Calculated properties

Sc2RuPtGa4 (space group Amm2) was studied in r2SCAN meta-GGA, where its Ru-site V_zz equals 1.61 ×10²¹ V/m², its absolute value of the nuclear quadrupole coupling constant of ruthenium equals 18.0 MHz and its maximum ruthenium nuclear quadrupole resonance (NQR) frequency equals 5.07 MHz.